Within r2SCAN+DMFT at 600 K with a fixed double counting, cubic LiVAu<sub>6</sub> [Fm-3m] (double counting: fixed, bands: r2scan, kelvin: 600) is found to have a resistivity's change with a tenth of the assumed scattering rate of 14 %, a paramagnet's power factor at 600 K by DMFT of 0.2 μW/(cm K²) and a paramagnet's electronic thermal conductivity at 600 K by DMFT of 21.0 W/(m K).